Simulation summary

Rb2Al2Si3O10 (Fdd2) by r2SCAN meta-GGA => max. polar LO freq. 1135 cm-1
Cu2Ru3O8 (C2/m) by PBEsol+U => ν of the strongest IR band 520 cm-1, absolute infrared intensity of the most intense band 2026 km/mol, total IR intensity 7866 km/mol, max. polar LO freq. 738 cm-1
2H-WS2 (P63/mmc), at 300 K by r²SCAN+rVV10 => median group velocity v_g of the heat carriers in the most thermally resistive direction 1.4 km s⁻¹, median relaxation time τ of the heat carriers in the most thermally resistive direction 140 ps
AuInS2 (R-3m) by PET-MAD-S 1.6+D3(BJ) (machine-learned potential) => softest optical mode frequency at q = 0 (negative if unstable) 62.95 cm-1
K2Ti4O9 (C2/m), temp. 300 K by r2SCAN meta-GGA => median free path ℓ of the phonons that carry heat 6.6 nm, median group speed of heat-conducting phonon modes 2.7 km s⁻¹, κ-weighted median phonon relaxation time 2.7 ps
amorphous Hf42Nb35La18Si5 oxide by r²SCAN+rVV10 (remark: a learned potential made the glass) => harmonic specific heat at 500 K 0.409 J/(g K), harmonic specific heat at 600 K 0.423 J/(g K)
MnNiGe (P63/mmc), udud magnetic order by WC => magnetic moment per atom 0.0 μB/atom
NiAgRu6 (P2/m) by DFT (PBEsol) => Debye temperature Θ_D from the average sound velocity 490.1 K
AuVTe4 (P21/c) by r²SCAN+rVV10 => magnetic moment per atom 0.4 μB/atom
Mg8RuAg2 (C2/m) by r2SCAN meta-GGA => density of states at the Fermi level 0.39 per eV per atom
Ni2VAl (Fm-3m) by r2SCAN meta-GGA => E_form -0.4 eV atom⁻¹
patronite VS4 (C2/c) by r²SCAN+rVV10 => effective mass of holes at 28° to the bc-plane normal 1.2 m_0, hole effective mass m_h* at 28° from [001] 2.5 m_0, hole eff. mass (b direction) 37 m_0
Sc2SbTe (P4/mmm) by DFT (PBEsol) => resistivity ρ at 300 K 25 μΩ·cm
CrHfCN (I-4m2) by DFT (PBEsol) (remark: doubtful: it relaxed to a cell whose proportions differ from the given one's by over 8%) => cell volume per atom 10 Å^3/atom
EuRhTeO6 (P-31c) by r2SCAN meta-GGA => Drude plasma frequency 0.30 eV, rms Fermi velocity ⟨v_F²⟩^(1/2) 0.46 ×10⁵ m/s, figure of merit ρ_0λ 281 ×10⁻¹⁶ Ω m², minimum plasma frequency 0.30 eV, highest plasma frequency ω_p in any direction 0.31 eV, product of bulk resistivity and mean free path (ρ_0λ) along the optimal axis 268 ×10⁻¹⁶ Ω m²
melt-quenched amorphous Ge38Se33Sb29 by r²SCAN+rVV10 (remark: a learned potential made the glass; its conductivities tend to be high) => 300 K min. thermal conductivity (Cahill-Pohl) 0.36 W m-1 K-1, high-temperature minimum thermal conductivity (Cahill model) 0.37 W m-1 K-1, v_L 2.88 km s⁻¹, shear wave velocity 1.60 km s⁻¹
glaucochroite (CaMnSiO4) by r²SCAN+U => modulus of rigidity (G) 50 GPa, Young's modulus E 130 GPa
Mg2TaN3 (C2/m) by r2SCAN meta-GGA => dimensionless Fröhlich coupling strength for electrons 1.09, polaronic binding energy of a conduction electron 86 meV, m*_pol (electron) 0.53 m_0, valence-band Fröhlich constant 1.43, E_bind of the hole polaron 113 meV, hole polaron effective mass 1.0 m_0
Cs2Be2O3 (P21/c) by r2SCAN meta-GGA => cell volume per atom 21 Å^3/atom
TaMoCo6 (P-6m2) by r2SCAN meta-GGA => magnetic moment per atom 0.0 μB/atom
hexagonal GaN, point defect Li_Ga by DD-RSH-CAM => trap level E_t − E_v (−/2−) 1.69 eV, trap depth E_c − E_t (−/2−) 1.94 eV
U2Cm3O10 (Cm) by r²SCAN+U => effective density of states in the valence band at room temperature 5.8e+19 cm⁻³, energy offset ΔE to the next same-spin valence band 0.41 eV, absolute VBM↑–VBM↓ separation 0.25 eV
CsMg2Zn2As3 (P-4m2), neutral Cs vacancy, 32-atom cell by vdW-DF3-opt2 => calculated largest gap near E_F 1.027 eV, calculated energy gap between occupied and unoccupied states 0.000 eV
SrGeOsO6 (C2) by r2SCAN meta-GGA => Os-site μ_spin magnitude (incl. SOC) 0.75 Bohr magnetons
LiHgPO4 (P-421m), negative charge carriers (e⁻) by r²SCAN + spin-orbit coupling => thermopower at room temperature for a doping level of 1e+18 cm⁻³ -389 μV K⁻¹, thermopower at room temperature for a doping level of 1e+19 cm⁻³ -200 μV K⁻¹, thermopower at room temperature for a doping level of 1e+20 cm⁻³ -63 μV K⁻¹
Ba2NdRuO6 (C2/m), temp. 300 K by r2SCAN meta-GGA => lattice contribution to the thermal conductivity parallel to a 2.1 W m-1 K-1, b-axis lattice thermal conductivity 2.0 W m-1 K-1, κ_L,c 2.2 W m-1 K-1
CoGe (Pnma), (101) surface, ending in Ge over Ge and 2 Co by r2SCAN meta-GGA => outward displacement of the outermost Ge atoms relative to the slab centre -0.01 Å
Hf3MoZn2 (Cmmm) by r2SCAN meta-GGA => real dielectric function ε_1(633 nm) 8.0, optical dielectric constant (imaginary part, 633 nm) 19
Mn4Fe3Al(1 0 -2) slab (C2/m) by r2SCAN meta-GGA => work function φ 4.2 eV
HfGa7 (Fm-3m) by PET-OMat-S (machine-learned potential) => softest optical mode frequency at q = 0 (negative if unstable) -31.40 cm-1
Cd4As2Br3 (Pa-3) by B3LYP => calculated direct gap E_g^dir 1.93 eV
SrGeVO5 (C2/c) by r²SCAN+U => E_form -2.6 eV atom⁻¹